{"formula": "hexagonal AlCo6GaSi4", "sg": "#191", "xc": "PET-OMat-S (machine-learned potential)", "volume of the conventional unit cell [Å³]": 155.4, "number of formula units Z": 1}
{"formula": "trigonal AgAuPdSn2", "sg": "#156", "xc": "r2SCAN", "unit cell volume (5 atoms) [Å³]": 103.3}
{"formula": "trigonal Al2C2V3W", "sg": "#156", "xc": "PBEsol", "unit cell volume (Z = 1) [Å³]": 96.46}
{"formula": "monoclinic CLiNO", "sg": "#8", "xc": "PBE", "volume of the unit cell (8 atoms) [Å³]": 90.34}
{"formula": "triclinic AlGa3Li4O8", "sg": "#1", "xc": "r2SCAN", "cell volume (16 atoms) [Å³]": 169.3}
{"formula": "tetragonal Pb2STe", "sg": "#123", "xc": "PBEsol", "unit cell volume [Å³]": 119.6, "number of formula units Z": 1}
{"formula": "Mg2CdTeSe2", "sg": "Cmc21", "xc": "HSEsol", "conventional cell volume (Z = 4) [Å³]": 685.2, "volume per atom [Å³]": 28.55}
{"formula": "tetragonal O4RuSrZn", "sg": "#107", "xc": "MACE-MPA-0 (machine-learned potential)", "unit cell volume (Z = 2) [Å³]": 184.9}